Computed values

Crystal & Symmetry & System & Method & Bulk modulus B [GPa] \\
\hline
monoclinic Sr$_{2}$AuGe & P2$_{1}$/m & - & DFT (r2SCAN) & 41 \\
tetragonal LiSc$_{2}$Rh$_{3}$ & P4/mmm & - & DFT (r2SCAN) & 132 \\
orthorhombic InAsO$_{3}$ & Pnma & - & DFT (r2SCAN) & 124 \\
orthorhombic CaIn$_{4}$Sn & Cmcm & - & DFT (r2SCAN) & 42 \\
orthorhombic Li$_{9}$Ge$_{4}$ & Cmcm & - & DFT (r2SCAN) & 36 \\
triclinic K$_{2}$InGaS$_{4}$ & P1 & m/n superlattice, m = 2, n = 2 & PET-OMat-S (machine-learned potential) & 10 \\
rhombohedral BaSrNiGa & R3m & - & r2SCAN+rVV10 & 19 \\
orthorhombic NaNi$_{34}$Zn$_{23}$GaGe$_{5}$ & Cmmm & - & DFT (r2SCAN) & 165 \\